First-principles data

When CaCu5-type SrPt₅ is calculated with r²SCAN, the superconducting Tc (mu* = 0.10) is 0.11 K and the superconducting Tc (mu* = 0.16) is 0.00 K.

We ran r²SCAN on ScTiCo4Al2 in P4/mmm and found that its average Sc Bader charge is 1.45 e, its average Ti Bader charge is 1.37 e, its average Co Bader charge is -1.47 e and its average Al Bader charge is 1.52 e.